* RaAlSi5O2N7 (space group P1): HSE06 calculated band gap 5.13 eV
* amorphous ZrO2, interstitial O, mean over sites: HSE06 (remark: this method missed its lab check; a learned potential made the glass; only 3 of 6 sites gave a value; often inside a band) vertical level above valence band (charge 0 to +1) -0.07 eV, vertical level below conduction band (charge 0 to +1) 5.31 eV
* C12H13N3S (space group P-1): r2SCAN+rVV10 electrons per atom (filled shells, S 3p) 3.8, band centre from the valence band top (filled shells, S 3p) -3.16 eV
* In2S (space group R-3m), Cd substituting for In (3-fold site), 1 in 16: MS0 density of states within about 0.4 eV of the Fermi level 0.275 states/eV per atom